Q: What does r2SCAN give for TiAs₂O₇ (#14)?
A: The highest polar LO phonon frequency is 1004 cm^-1.

Task: estimate the r²SCAN and r²SCAN+rVV10 result for Zn3In2Se6 (R3).
Answer: highest polar LO phonon frequency 251 cm^-1

Task: estimate the r2SCAN result for PbTaF₇ (#11).
Answer: highest polar LO phonon frequency 661 cm^-1

Task: estimate the r2SCAN result for SrZrN2 (R-3m).
Answer: highest polar LO phonon frequency 570 cm^-1

Task: estimate the r2SCAN result for BiMg₂SbO₆ (#146).
Answer: highest polar LO phonon frequency 685 cm^-1

Q: What does r2SCAN give for Ca2GaVO6 (P21/c)?
A: The highest polar LO phonon frequency is 758 cm^-1.

Task: estimate the PBEsol+U result for Sr2CeIrO6 (P21/c).
Answer: highest polar LO phonon frequency 638 cm^-1

Q: What does r²SCAN and r²SCAN+rVV10 give for CdBeTe₂ (#33)?
A: The highest polar LO phonon frequency is 465 cm^-1.

Q: What does r2SCAN give for spinel CuAl₅S₈?
A: The highest polar LO phonon frequency is 486 cm^-1.

Task: estimate the r2SCAN result for Na₂O₂ (#189).
Answer: highest polar LO phonon frequency 437 cm^-1

Task: estimate the r2SCAN result for RhAsS (#198).
Answer: highest polar LO phonon frequency 384 cm^-1

Task: estimate the r²SCAN+U and HSE06 result for cubic perovskite RbUO₃.
Answer: highest polar LO phonon frequency 705 cm^-1